Computed values

## CdInAsS [No. 160], substitutional carbon on the arsenic site
HSE06 results
(0/−) charge transition level above the VBM: 0.04 eV
(0/−) charge transition level below the CBM: 0.88 eV

## BiF<sub>3</sub> [No. 63]
PET-MAD-S 1.6 (machine-learned potential) results
ΔH<sub>f</sub>: -2.63 eV atom⁻¹
measured: BiF3 (phase not stated): formation enthalpy = -887 kJ/mol (298 K)

## Pd<sub>2</sub>MnGa [No. 139]
r2SCAN results
resistivity–mean free path product along the worst axis: 18.8 ×10⁻¹⁶ Ω m²

## MnPtO<sub>3</sub> [No. 148]
SCAN results
largest single-site spin moment (m<sub>max</sub>): 4.421 Bohr magnetons

## Pr<sub>2</sub>O<sub>2</sub>S [No. 164], (01-11) surface plane
r2SCAN results
remark: 4f levels left out
surface ionisation energy: 5.19 eV

## Ge-I, substitutional hydrogen dopant, under the most favorable growth conditions for the defect
r2SCAN with HSE06 band edges results
remark: further charges may be stable
ΔE<sub>f</sub>(q = 0) with the Fermi energy at the VBM: 3.39 eV
ΔE<sub>f</sub>(q = -1) with the Fermi energy at the VBM: 3.51 eV
ΔE<sub>f</sub>(q = -2) with the Fermi energy at the VBM: 3.82 eV
ΔE<sub>f</sub>(q = -3) with the Fermi energy at the VBM: 4.41 eV

## ZnCo<sub>2</sub>O<sub>4</sub> [No. 160]
Boltzmann equation in r2SCAN results
remark: without scattering by electrons or spins
lattice thermal conductivity anisotropy ratio κ<sub>max</sub>/κ<sub>min</sub> at room temperature (BTE, r2SCAN): 1.15
r2SCAN BTE phonon thermal conductivity κ<sub>ph</sub> in the direction of poorest heat conduction at room temperature: 18.50 W m-1 K-1
orientation-averaged phonon thermal conductivity at room temperature from r²SCAN Boltzmann transport calculations: 20.32 W m-1 K-1

## Sc3Te2Se2 [C2/m]
r2SCAN+rVV10 results
ΔH<sub>f</sub>: -1.70 eV atom⁻¹

## BiCuO<sub>2</sub> [No. 11]
rev-vdW-DF2 results
magnetic moment per atom: 0.00 μ_B/atom

## K<sub>2</sub>Be(SO<sub>4</sub>)<sub>2</sub>·2H<sub>2</sub>O [No. 14]
r2SCAN shifted to the HSE06 gap results
refractive index n (λ → ∞): 1.50
high-frequency relative permittivity: 2.25
refractive index n (λ = 589 nm): 1.51
optical anisotropy Δn in the long-wavelength limit: 0.008
birefringence at 589 nm: 0.009
ν<sub>d</sub>: 89

## Ca<sub>2</sub>CoGa<sub>2</sub> [No. 12]
r2SCAN results
distance between the nearest cobalt and gallium atoms: 2.43 angstrom
distance between the nearest calcium and gallium atoms: 3.03 angstrom
distance between the nearest calcium and cobalt atoms: 3.08 angstrom

## Sr<sub>2</sub>CuGe [No. 160]
SevenNet-0 (machine-learned potential) results
min. optical phonon freq. at Γ (imag. as negative): 66.20 cm^-1

## TiAg2Al [Fm-3m]
SevenNet-0 (machine-learned potential) results
elastic modulus C<sub>11</sub>: 109.4 GPa
elastic modulus C<sub>12</sub>: 121.0 GPa
elastic modulus C<sub>44</sub>: 37.55 GPa

## MgGeAs<sub>2</sub> [No. 122]
PBEsol results
highest Γ-point phonon frequency of the simulation cell: 288.5 cm^-1

## RbHClF [No. 46]
r2SCAN shifted to the HSE06 gap results
refractive index for 589 nm light polarised parallel to the a-axis: 1.49
n (E ∥ b, λ = 589 nm): 1.52
refractive index for 589 nm light polarised parallel to the c-axis: 1.53

## LaIr<sub>2</sub>Sn<sub>2</sub> [No. 11]
r2SCAN results
reflectance at a wavelength of 450 nm: 44 %
reflectance at a wavelength of 550 nm: 47 %
reflectance at a wavelength of 633 nm: 55 %
reflectance at a wavelength of 650 nm: 56 %

## ZnPb3O4 [Amm2]
HSE06 results
absorption edge at α = 10 μm⁻¹: 2.632 eV
power reflection coefficient at 589 nm: 20.37 %
refractive index n (λ = 589 nm): 2.642
extinction coefficient at 589 nm: 0.092
refractive index n (λ = 193 nm): 2.060
extinction coefficient at 193 nm: 1.251

## CrVO4-type TiPO4 [Cmcm]
r2SCAN+U results
n-type DOS effective mass: 4.1 m0
effective density of states in the conduction band at room temperature: 2e+20 cm⁻³
separation between the lowest conduction band and the next one of the same spin: 0.00 eV
effective mass of holes: 9.9 m0
effective hole mass for density of states calculations: 20 m0
300 K effective density of valence-band states N<sub>V</sub>: 2.2e+21 cm⁻³

## Bi<sub>2</sub>WO<sub>6</sub> [No. 41], (100) surface plane, a half-occupied layer of O termination above O, from the bulk band edges
r2SCAN results
E<sub>vac</sub> − E<sub>CBM</sub>: 4.79 eV

## BaMgZnBi<sub>2</sub> [No. 156]
r2SCAN+rVV10 results
ε″ (interband, 0.5 eV): 3.1
ε″ (interband, 0.75 eV): 2.8
ε″ (interband, 1 eV): 2.9
ε″ (interband, 1.25 eV): 3.7
ε″ (interband, 1.5 eV): 5.1
ε″ (interband, 2 eV): 13

## Ca<sub>2</sub>Rh<sub>4</sub>SbAs<sub>3</sub> [No. 115]
r2SCAN results
unscreened Drude plasma energy: 3.54 eV
lowest bare plasma energy over all polarisations: 2.10 eV
lowest plasmon frequency: 17.75 eV
Q<sub>LSP</sub> (−ε′/ε″) at 633 nm: 0.44
percentage of solar radiation absorbed by an opaque slab: 43 %
luminous transmittance T<sub>lum</sub> for a 10 nm thin film: 40 %

## Mg<sub>5</sub>IrPd<sub>4</sub> [No. 123]
r2SCAN results
elastic constant C<sub>11</sub>: 139 GPa
elastic constant C<sub>12</sub>: 115 GPa
elastic constant C<sub>13</sub>: 83.9 GPa
elastic constant C<sub>33</sub>: 181 GPa
elastic constant C<sub>44</sub>: 65.1 GPa
elastic constant C<sub>66</sub>: 75.9 GPa

## BaAg2HfSe2S2 [C2]
r2SCAN-L results
atomic volume: 26.8 Å³/atom

## lacunar spinel GaV<sub>4</sub>S<sub>8</sub> [No. 216]
r2SCAN+rVV10 results
elastic modulus C<sub>33</sub>: 144 GPa
elastic modulus C<sub>44</sub>: 60.2 GPa
elastic modulus C<sub>66</sub>: 60.2 GPa

## Sr<sub>2</sub>CaRuO<sub>6</sub> [No. 87]
r2SCAN results
volume scaling exponent of the magnetic moment: 0.19
bulk modulus: 124 GPa

## Mg5Ta3N8 [R-3m]
r2SCAN results
modulus of rigidity: 157 GPa
tensile modulus: 377 GPa

## BaAl<sub>4</sub>O<sub>7</sub> [No. 62], substitutional magnesium on the aluminum site, Wyckoff 8d, x = 0.16, y = 0.0, z = 0.8
r2SCAN with HSE06 band edges results
remark: further charges may be stable
number of unpaired electrons in the 0 charge state: 1
number of unpaired electrons in the -1 charge state: 0.00

## Zn<sub>2</sub>CoF<sub>6</sub> [No. 15]
r2SCAN+U results
computed E<sub>g</sub>^dir: 3.55 eV

## KLiVCl<sub>6</sub> [No. 5]
r2SCAN+U+rVV10 results
μ_V: 0.98 Bohr magnetons

## VOF<sub>3</sub> [No. 1]
r2SCAN+rVV10 results
computed E<sub>g</sub>^dir: 3.39 eV

## RbBa2OsO6 [P21/c]
r2SCAN results
magnitude of e²qQ/h at the Ba site: 56.2 MHz
highest Ba NQR frequency: 31.4 MHz

## Sr<sub>2</sub>ZnSi<sub>2</sub> [No. 12]
r2SCAN results
magnetic moment per atom: 0.06 μ_B/atom